Computed values

Crystal & Symmetry & Method & Result \\
\hline
B3 Br1 S4 & P3$_{1}$21 & r²SCAN & magnetic moment 0.00 μB per formula unit \\
PbCr3(BO3)4 & R32 & r2SCAN+U & net moment 8.0 μB/formula unit \\
Cs2 Hg1 Sn1 Te6 Zn2 & C2/c & r2SCAN+rVV10 & net moment 0.00 μB per formula unit \\
Al1 Rb1 Sb2 & P4$_{2}$/ncm & r2SCAN+rVV10 & total spin moment per formula unit 0.00 μB \\
Cs1 Mo2 O8 Y1 & Pccm & r2SCAN+rVV10 & magnetic moment per formula unit 0.00 μB \\
NpPuBr5 & P21/m & r2SCAN+rVV10 & total magnetic moment 10.00 μB/formula unit \\
O3 Sn1 Zr1 & R$\bar{3}$ & HSE06+D3 & net moment 0.00 μB per formula unit \\
Co2VAl & Fm-3m & r²SCAN & magnetic moment 2.0 μB/formula unit \\